Simulation summary

Sc2Ni3 in I4/mmm by r2SCAN -> √⟨v_F²⟩ 3.78 10⁵ m/s, plasma frequency along the a axis 3.76 eV, plasma frequency ω_p along b 3.76 eV, plasma energy along the c direction 4.16 eV
In2MgLi6 in #58 by r2SCAN -> √⟨v_F²⟩ 6.76 10⁵ m/s, plasma frequency along the a axis 4.54 eV, plasma frequency ω_p along b 3.99 eV, plasma energy along the c direction 5.62 eV